First-principles data

formula & space group & system & method & remark & result \\
\hline
CoP4O12 & P-1, #2 & - & r²SCAN+U shifted to the HSE06 gap & - & long-wavelength refractive index 1.83; high-frequency dielectric constant 3.35; refractive index n (λ = 589 nm) 2.25; Δn (long-wavelength limit) 0.490; birefringence at 589 nm 1.302; threshold energy for direct absorption of 1 per micrometer 2.30 eV \\
TaW5Mo2 & I4/mmm & - & PBEsol+DMFT & - & largest long-lived d-shell local moment in the paramagnetic state 0.000 μB; maximum equal-time d-shell moment 1.718 μB; quasiparticle mass renormalisation 1.022 \\
(001) Ba4Ti3O10 surface & I4/mmm, #139 & outermost layer BaO, subsurface TiO2 & r²SCAN & - & outward displacement of the outermost Ba atoms relative to the slab centre -0.01 Å; outward displacement of the outermost O atoms relative to the slab centre -0.02 Å \\
Ba4Gd2Cd3S10 & Cmc21, #36 & - & r²SCAN+rVV10 & - & average Ba Bader charge 1.49 e; average Gd Bader charge 1.93 e; average Cd Bader charge 0.88 e; average S Bader charge -1.25 e \\
(111) antifluorite Be2C surface & - & - & r²SCAN & - & surface ionization potential (IP) 3.49 eV \\
RbLiPuO3 & P21/m, #11 & - & HSE & - & theoretical band gap 2.67 eV \\
Cs11Tl6Cl29 & C2/m & - & r²SCAN+rVV10 & - & energy separation ΔE to the next valence band 0.00 eV \\
(010) Sr2GdO4 surface & Pbam, #55 & outermost layer O, subsurface Sr & r²SCAN & - & magnetization integrated within the sphere around each topmost O atom 0.28 μB; magnetization integrated within the sphere around each topmost Gd atom 6.69 μB \\
Nb5Mo & Cmmm, #65 & -3.6% uniaxial strain along [010] & MACE-MPA-0 (machine-learned potential) & - & lowest zone-center optical phonon frequency (negative if imaginary) 129.7 cm^-1 \\
Pd6As2Se & C2/m, #12 & - & r²SCAN & - & ε_1 at 633 nm -5.4; optical dielectric constant (imaginary part, 633 nm) 19 \\
bixbyite In2O3 & - & substitutional C impurity at the O site & r²SCAN with HSE06 band edges & - & N_unpaired (q = +4) 0.00; N_unpaired (q = +2) 2; N_unpaired (q = +1) 1 \\
ilmenite-type ZnSnO3 & - & native Zn interstitial, in the growth that favours it most & r²SCAN with HSE06 band edges & further charges may be stable & formation energy at the VBM for charge state +2 -4.13 eV; formation energy at the VBM for charge state 0 2.49 eV \\
O3-LiCrO2 & - & - & WC & not the ground state; doubtful & hole conductivity effective mass (directional harmonic mean) 3.596 mₑ \\
Tl2ZnI4 & P21, #4 & - & r²SCAN+rVV10 & - & spontaneous electric polarisation (P_s) 6.8 μC cm⁻²; upper bound on the polarization switching barrier 3.7 meV/atom; upper bound on the polar well depth 3.7 meV/atom; upper limit on the intrinsic ferroelectric switching field E_sw 3.5 MV/cm; excess energy of the non-polar reference phase over the polar crystal 3.7 meV/atom \\
OsSbS & P21/c & (010) surface, ending in SbS over Os, from the bulk band edges & HSE & - & surface EA 3.58 eV \\
CaMgGe & P-62m & - & PBE0 & doubtful: the run may have ended in a false, metastable or unconverged electronic or spin state & theoretical minimum vertical band gap 0.256 eV; median of the optical transition energies 2.559 eV \\